Simulation summary

- ZnSiTeO₆ (P-31c): r²SCAN lattice vibrational entropy at 50 K 6.3 J/(mol K), lattice vibrational entropy at 100 K 28.8 J/(mol K), lattice vibrational entropy at 200 K 81.9 J/(mol K), lattice vibrational entropy at 298 K 133.2 J/(mol K), lattice vibrational entropy at 600 K 258.3 J/(mol K), lattice vibrational entropy at 1000 K 365.4 J/(mol K)
- KHgC₂N₂I (Cmcm): r2SCAN+rVV10 lattice vibrational entropy at 50 K 56.0 J/(mol K), lattice vibrational entropy at 100 K 114.8 J/(mol K), lattice vibrational entropy at 200 K 197.4 J/(mol K), lattice vibrational entropy at 298 K 253.4 J/(mol K), lattice vibrational entropy at 600 K 359.8 J/(mol K), lattice vibrational entropy at 1000 K 441.7 J/(mol K)
- TaOBr₂Cl (C2/m): r2SCAN+rVV10 lattice vibrational entropy at 50 K 30.0 J/(mol K), lattice vibrational entropy at 100 K 71.5 J/(mol K), lattice vibrational entropy at 200 K 133.5 J/(mol K), lattice vibrational entropy at 298 K 176.5 J/(mol K), lattice vibrational entropy at 600 K 258.5 J/(mol K), lattice vibrational entropy at 1000 K 321.0 J/(mol K)
- Fe₂Sr₂OSe₂F₂ (I4/mmm): r²SCAN lattice vibrational entropy at 50 K 27.0 J/(mol K), lattice vibrational entropy at 100 K 92.7 J/(mol K), lattice vibrational entropy at 200 K 206.1 J/(mol K), lattice vibrational entropy at 298 K 286.2 J/(mol K), lattice vibrational entropy at 600 K 435.6 J/(mol K), lattice vibrational entropy at 1000 K 549.0 J/(mol K)
- Zr₂Na₅F₁₃ (C2/m): r²SCAN lattice vibrational entropy at 50 K 40 J/(mol K), lattice vibrational entropy at 100 K 142 J/(mol K), lattice vibrational entropy at 200 K 348 J/(mol K), lattice vibrational entropy at 298 K 510 J/(mol K), lattice vibrational entropy at 600 K 830 J/(mol K), lattice vibrational entropy at 1000 K 1078 J/(mol K)
- C38-type AlMnGe: r²SCAN lattice vibrational entropy at 50 K 3.9 J/(mol K), lattice vibrational entropy at 100 K 19.8 J/(mol K), lattice vibrational entropy at 200 K 54.6 J/(mol K), lattice vibrational entropy at 298 K 80.4 J/(mol K), lattice vibrational entropy at 600 K 129.9 J/(mol K), lattice vibrational entropy at 1000 K 167.7 J/(mol K)
- Te₄O₉ (R-3): r2SCAN+rVV10 lattice vibrational entropy at 50 K 23 J/(mol K), lattice vibrational entropy at 100 K 73 J/(mol K), lattice vibrational entropy at 200 K 177 J/(mol K), lattice vibrational entropy at 298 K 265 J/(mol K), lattice vibrational entropy at 600 K 459 J/(mol K), lattice vibrational entropy at 1000 K 616 J/(mol K)
- Y₂TeSe₂ (Immm): r2SCAN+rVV10 lattice vibrational entropy at 50 K 31.0 J/(mol K), lattice vibrational entropy at 100 K 81.0 J/(mol K), lattice vibrational entropy at 200 K 154.0 J/(mol K), lattice vibrational entropy at 298 K 201.0 J/(mol K), lattice vibrational entropy at 600 K 286.5 J/(mol K), lattice vibrational entropy at 1000 K 349.5 J/(mol K)
- In₄Se₃S₂ (C2/m): r2SCAN+rVV10 lattice vibrational entropy at 50 K 51.3 J/(mol K), lattice vibrational entropy at 100 K 141.3 J/(mol K), lattice vibrational entropy at 200 K 271.8 J/(mol K), lattice vibrational entropy at 298 K 356.4 J/(mol K), lattice vibrational entropy at 600 K 510.3 J/(mol K), lattice vibrational entropy at 1000 K 623.7 J/(mol K)
- Zn3GaAlSe6 (R3): r²SCAN lattice vibrational entropy at 50 K 51 J/(mol K), lattice vibrational entropy at 100 K 141 J/(mol K), lattice vibrational entropy at 200 K 286 J/(mol K), lattice vibrational entropy at 298 K 386 J/(mol K), lattice vibrational entropy at 600 K 571 J/(mol K), lattice vibrational entropy at 1000 K 710 J/(mol K)
- SrMg2FeH8 (P-3m1): r²SCAN lattice vibrational entropy at 50 K 8 J/(mol K), lattice vibrational entropy at 100 K 34 J/(mol K), lattice vibrational entropy at 200 K 86 J/(mol K), lattice vibrational entropy at 298 K 134 J/(mol K), lattice vibrational entropy at 600 K 258 J/(mol K), lattice vibrational entropy at 1000 K 380 J/(mol K)
- Ca4As2S (I-42d): r²SCAN lattice vibrational entropy at 50 K 20.3 J/(mol K), lattice vibrational entropy at 100 K 76.3 J/(mol K), lattice vibrational entropy at 200 K 170.8 J/(mol K), lattice vibrational entropy at 298 K 235.2 J/(mol K), lattice vibrational entropy at 600 K 353.5 J/(mol K), lattice vibrational entropy at 1000 K 441.7 J/(mol K)
- ZnBiCsTe₃ (Cmcm): r2SCAN+rVV10 lattice vibrational entropy at 50 K 66.6 J/(mol K), lattice vibrational entropy at 100 K 144.6 J/(mol K), lattice vibrational entropy at 200 K 240.6 J/(mol K), lattice vibrational entropy at 298 K 298.8 J/(mol K), lattice vibrational entropy at 600 K 402.0 J/(mol K), lattice vibrational entropy at 1000 K 478.2 J/(mol K)
- Na₃BN₂ (P2₁/c): r²SCAN lattice vibrational entropy at 50 K 6.6 J/(mol K), lattice vibrational entropy at 100 K 33.0 J/(mol K), lattice vibrational entropy at 200 K 88.8 J/(mol K), lattice vibrational entropy at 298 K 132.0 J/(mol K), lattice vibrational entropy at 600 K 220.2 J/(mol K), lattice vibrational entropy at 1000 K 291.6 J/(mol K)
- Ga₃Tb (P6₃/mmc): r²SCAN lattice vibrational entropy at 50 K 17.6 J/(mol K), lattice vibrational entropy at 100 K 57.2 J/(mol K), lattice vibrational entropy at 200 K 115.6 J/(mol K), lattice vibrational entropy at 298 K 153.6 J/(mol K), lattice vibrational entropy at 600 K 222.0 J/(mol K), lattice vibrational entropy at 1000 K 272.4 J/(mol K)
- Ca₂Al(SO₄)₂ClF₂·4H₂O (I4/m): r²SCAN lattice vibrational entropy at 50 K 36 J/(mol K), lattice vibrational entropy at 100 K 126 J/(mol K), lattice vibrational entropy at 200 K 297 J/(mol K), lattice vibrational entropy at 298 K 442 J/(mol K), lattice vibrational entropy at 600 K 773 J/(mol K), lattice vibrational entropy at 1000 K 1067 J/(mol K)
- Ba4HfRu3O12 (R-3m): r²SCAN lattice vibrational entropy at 50 K 46 J/(mol K), lattice vibrational entropy at 100 K 144 J/(mol K), lattice vibrational entropy at 200 K 330 J/(mol K), lattice vibrational entropy at 298 K 480 J/(mol K), lattice vibrational entropy at 600 K 790 J/(mol K), lattice vibrational entropy at 1000 K 1036 J/(mol K)
- Y₃O₂F₅ (Pnma): r²SCAN lattice vibrational entropy at 50 K 12 J/(mol K), lattice vibrational entropy at 100 K 52 J/(mol K), lattice vibrational entropy at 200 K 146 J/(mol K), lattice vibrational entropy at 298 K 223 J/(mol K), lattice vibrational entropy at 600 K 381 J/(mol K), lattice vibrational entropy at 1000 K 505 J/(mol K)
- RuMgLaSrO₆ (Pc): r²SCAN lattice vibrational entropy at 50 K 14 J/(mol K), lattice vibrational entropy at 100 K 52 J/(mol K), lattice vibrational entropy at 200 K 137 J/(mol K), lattice vibrational entropy at 298 K 208 J/(mol K), lattice vibrational entropy at 600 K 361 J/(mol K), lattice vibrational entropy at 1000 K 483 J/(mol K)
- Fe₂CaPN (Cmcm): r²SCAN lattice vibrational entropy at 50 K 3.5 J/(mol K), lattice vibrational entropy at 100 K 21.5 J/(mol K), lattice vibrational entropy at 200 K 68.0 J/(mol K), lattice vibrational entropy at 298 K 106.5 J/(mol K), lattice vibrational entropy at 600 K 185.5 J/(mol K), lattice vibrational entropy at 1000 K 247.0 J/(mol K)
- Mn₂Zn₄K₂Si₄O₁₅ (Imm2): r2SCAN+U lattice vibrational entropy at 50 K 43 J/(mol K), lattice vibrational entropy at 100 K 154 J/(mol K), lattice vibrational entropy at 200 K 367 J/(mol K), lattice vibrational entropy at 298 K 543 J/(mol K), lattice vibrational entropy at 600 K 929 J/(mol K), lattice vibrational entropy at 1000 K 1250 J/(mol K)
- W₂N (P6₃/mmc): r²SCAN lattice vibrational entropy at 50 K 4.8 J/(mol K), lattice vibrational entropy at 100 K 20.4 J/(mol K), lattice vibrational entropy at 200 K 50.1 J/(mol K), lattice vibrational entropy at 298 K 73.2 J/(mol K), lattice vibrational entropy at 600 K 120.3 J/(mol K), lattice vibrational entropy at 1000 K 157.2 J/(mol K)
- LaBa₂F₆ (Immm): r²SCAN lattice vibrational entropy at 50 K 27.9 J/(mol K), lattice vibrational entropy at 100 K 91.8 J/(mol K), lattice vibrational entropy at 200 K 206.1 J/(mol K), lattice vibrational entropy at 298 K 286.2 J/(mol K), lattice vibrational entropy at 600 K 436.5 J/(mol K), lattice vibrational entropy at 1000 K 549.9 J/(mol K)
- VNb₆In₂Cl₁₈ (R-3): r2SCAN+U lattice vibrational entropy at 50 K 132 J/(mol K), lattice vibrational entropy at 100 K 324 J/(mol K), lattice vibrational entropy at 200 K 662 J/(mol K), lattice vibrational entropy at 298 K 899 J/(mol K), lattice vibrational entropy at 600 K 1350 J/(mol K), lattice vibrational entropy at 1000 K 1688 J/(mol K)